compound & space group & theory & result \\
\hline
Mg2Pt3Al2 intermetallic & R-3m, No. 166 & r²SCAN & interband ε2 (3 eV) 8.2; interband ε2 (5 eV) 5.6 \\
Ni2RuPd intermetallic & P4/mmm, No. 123 & r²SCAN & interband ε2 (0.5 eV) 217; interband ε2 (0.75 eV) 130; interband ε2 (1 eV) 83; interband ε2 (1.25 eV) 58; interband ε2 (1.5 eV) 48; interband ε2 (2 eV) 27 \\